hybrid DFT (HSE06) predicts that InV₂O₆ (space group Cm, No. 8) has a volume of the unit cell (Z = 2) of 249.5 Å³ and a volume per atom of 13.86 Å³.
r2SCAN+rVV10 gives HfZrTiPtS₈ (space group P2/m, No. 10) a cell volume V (Z = 1) of 251.0 Å³ and a volume per atom of 20.92 Å³.
HSE06+D3 predicts that ScWO₄ (space group P1̄, No. 2) has a volume of the conventional unit cell (Z = 2) of 134.4 Å³ and a volume per atom of 11.20 Å³.
DFT (PBEsol) gives D022 NbAl3 (space group I4/mmm) a cell volume V (8 atoms) of 125.2 Å³.
DFT (r2SCAN) gives Hf2CdC (space group Cmcm) a unit cell volume (16 atoms) of 272.0 Å³.
r2SCAN+D3(BJ) gives Zr₂SnPtSe₄Te₄ (space group Cm, No. 8) a unit-cell volume of 666.7 Å³, a number of atoms in the cell of 24 and a volume per atom of 27.78 Å³.
DFT (PBEsol) predicts that Ag₂Li₂ZrO₄ (space group C2/m, No. 12) has a cell volume V of 221.4 Å³ and a number of atoms in the cell of 18.
DFT (r2SCAN) gives alpha-WB (space group I41/amd) a unit cell volume of 165.9 Å³, a number of formula units Z of 8 and a volume per atom of 10.37 Å³.
r2SCAN+rVV10 predicts that ThOCl₂ (space group R3m, No. 160) has a conventional cell volume (hexagonal axes, 12 atoms) of 272.3 Å³.
DFT (r2SCAN) predicts that MgAl₂SeS₃ (space group Cm, No. 8) has a conventional cell volume (Z = 2) of 317.6 Å³ and a volume per atom of 22.69 Å³.
r2SCAN+rVV10 predicts that NaPbIn2I6 (space group R3) has a unit-cell volume (hexagonal axes) of 1216 Å³ and a number of atoms in the cell of 30.
SevenNet-l3i5 (machine-learned potential) gives L12 VPt₃ a unit-cell volume (Z = 1) of 60.50 Å³ and a volume per atom of 15.13 Å³.
DFT (r2SCAN) gives cubic CsSnBr3 (space group Pm-3m) a unit cell volume of 199.4 Å³ and a number of atoms in the cell of 5.
hybrid DFT (HSE06) predicts that Ge₂AlTaO₆ (space group Pmm2, No. 25) has a unit cell volume (Z = 1) of 118.1 Å³ and a volume per atom of 11.81 Å³.
r2SCAN+rVV10 predicts that C11H14N2O3 (space group P1) has a cell volume V (60 atoms) of 549.6 Å³ and a volume per atom of 9.160 Å³.
DFT (r2SCAN) gives Li2BaSrP2 (space group C2/m) a volume of the conventional unit cell of 288.1 Å³ and a number of formula units Z of 2.
hybrid DFT (HSE06) predicts that Pb4Al2O7 (space group P-3m1) has a unit cell volume of 207.6 Å³, a number of formula units Z of 1 and a volume per atom of 15.97 Å³.
r2SCAN+rVV10 predicts that GeH₂I₂ (space group C2/m, No. 12) has a unit cell volume of 278.2 Å³ and a number of atoms in the cell of 10.
PET-OMAD-S (machine-learned potential) predicts that Ta3CN2 (space group P-62m) has a conventional cell volume of 64.94 Å³ and a number of atoms in the cell of 6.
DFT (r2SCAN) predicts that NiCo2Te4 (space group Fd-3m) has a cell volume V (56 atoms) of 1171 Å³ and a volume per atom of 20.91 Å³.
DFT (r2SCAN) gives TbPt₂Sn (space group P6₃/mmc, No. 194) a volume of the conventional unit cell (Z = 2) of 161.6 Å³.
DFT (r2SCAN) predicts that MgGa₂O₄ (space group Cmcm, No. 63) has a cell volume of 262.4 Å³ and a number of atoms in the cell of 28.
MACE-MPA-0 (machine-learned potential) gives Ti₃AuAl₂ (space group P4/mmm, No. 123) a volume of the unit cell of 98.88 Å³ and a number of atoms in the cell of 6.
PET-OMAD-S (machine-learned potential) gives MoN₂ (space group P6₃/mmc, No. 194) a unit-cell volume (6 atoms) of 55.77 Å³.